First-principles data

With r2SCAN+rVV10, we obtain for the lanthanum yttrium oxide La3YO6 (R-3, #148) a net magnetic moment of 0.00 μB/formula unit. With DFT (r2SCAN), we obtain for hexagonal La(OH)3 (P63/m) a net magnetic moment of 0.00 μB/formula unit. Calculations on the Ti-Ta-Co-Cu compound TiTaCo8Cu2 (R3m, #160) with vdW-DF-C09 (remark: another spin order may be lower) yield a net magnetic moment of 5.74 μB/formula unit. With DFT-PBE, we obtain for the Np-Ru-Zn compound NpRuZn (Imma, #74) a net magnetic moment of 3.23 μB/formula unit. With HSE12s, we obtain for the manganese zinc germanide MnZnGe (I4/mmm, #139) (remark: other calculations of this phase find no net moment) a net magnetic moment of 3.90 μB/formula unit. Calculations on K4Pr2Se3S4 (P2) with r2SCAN+rVV10 (remark: 4f moments left out) yield a net magnetic moment of 0.00 μB/formula unit. Calculations on LiMnO2 (Pmmn) with r2SCAN+U+rVV10 yield a net magnetic moment of 0.00 μB/formula unit. With DFT-PBEsol, we obtain for CuSiO3 (R32, #155) (remark: doubtful; another spin order may be lower) a net magnetic moment of 1.0 μB/formula unit. With DFT (r2SCAN), we obtain for the barium strontium iridium oxide Ba4SrIr3O12 (C2/m, #12) a net magnetic moment of 0.00 μB/formula unit. Calculations on the barium iridium tin oxide BaIrSnO6 (P312, #149) with rev-vdW-DF2 (remark: not the ground state) yield a net magnetic moment of 2.76 μB/formula unit. Calculations on Ti2InB2 (P-6m2) with DFT-PBE yield a net magnetic moment of 0.00 μB/formula unit. With RPBE, we obtain for Cs2BaTiS4 (P-3m1) (remark: another spin order may be lower) a net magnetic moment of 0.64 μB/formula unit. With DFT-PBE, we obtain for Ag3TeBr (Cc) a net magnetic moment of 0.00 μB/formula unit. With r2SCAN+rVV10, we obtain for RuAsTe (P2_1/c, #14) a net magnetic moment of 0.00 μB/formula unit. With r2SCAN+U, we obtain for the niobium molybdenum oxide Nb2MoO6 (P2/c, #13) (remark: the magnetic order is undecided) a net magnetic moment of 0.00 μB/formula unit. With r2SCAN+rVV10, we obtain for Tl2Cu2SnTe4 (Ibam) a net magnetic moment of 0.00 μB/formula unit. Calculations on the silver oxide Ag3O (P-31m, #162) with DFT-PBEsol yield a net magnetic moment of 0.00 μB/formula unit. Calculations on TaMnIr2 (I-4m2) with WC (remark: not the ground state) yield a net magnetic moment of 2.48 μB/formula unit. Calculations on the Li-Ba-Bi compound Li2BaBi2 (P4/nmm, #129) with r2SCAN+rVV10 yield a net magnetic moment of 0.00 μB/formula unit. With r2SCAN+U, we obtain for Li2MnP2O7 (P21/c) a net magnetic moment of 5.00 μB/formula unit. Calculations on the Ir-Co-Al-Ga compound Ir2Co4AlGa5 (I4/mmm, #139) with HSE12s (remark: another spin order may be lower) yield a net magnetic moment of 6.28 μB/formula unit. Calculations on the Mo-Co compound MoCo5 (Cmmm, #65) with DFT-PBEsol (remark: another spin order may be lower) yield a net magnetic moment of 4.18 μB/formula unit. With DFT (r2SCAN), we obtain for the thorium sulfide ThS (P6_3/mmc, #194) a net magnetic moment of 0.00 μB/formula unit. With DFT (r2SCAN), we obtain for the Ba-Pd-Ag compound Ba3Pd2Ag2 (Immm, #71) a net magnetic moment of 0.00 μB/formula unit. With r2SCAN+rVV10, we obtain for the zirconium chloride ZrCl (R-3m, #166) a net magnetic moment of 0.00 μB/formula unit. Calculations on cementite-type Fe3B with SCAN+rVV10 yield a net magnetic moment of 7.08 μB/formula unit. Calculations on MnI2 (P-3m1) with r2SCAN+rVV10 (remark: in its own antiferromagnetic order) yield a net magnetic moment of 0.00 μB/formula unit. Calculations on the cesium nickel palladium fluoride CsNiPdF5 (Imma, #74) with r2SCAN+U yield a net magnetic moment of 0.00 μB/formula unit. With HSE12s, we obtain for Sc4ZrTaCo6 (I4/mmm) (remark: another spin order may be lower) a net magnetic moment of 3.84 μB/formula unit. With DFT (r2SCAN), we obtain for Co2LaAsN (Cmcm, #63) a net magnetic moment of 0.00 μB/formula unit. With DFT (r2SCAN), we obtain for PdMgTeO6 (Pnc2, #30) a net magnetic moment of 0.00 μB/formula unit. Calculations on NiAs-type CrTe with DFT (r2SCAN) yield a net magnetic moment of 4.0 μB/formula unit.